Computed values

| compound | space group | system | functional | cleavage energy [meV/Å²] | direction-averaged surface stress (tensile positive) [N/m] |
|---|---|---|---|---|---|
| smirnite (Bi$_{2}$O$_{5}$Te) | - | (100) face, terminated by 2 O over Bi | r2SCAN+rVV10 | 39.7 | -0.2 |
| PdMnO$_{4}$ | C2/m | (100) face, terminated by 2 O over MnPd | r2SCAN+U+rVV10 | 25.7 | 0.2 |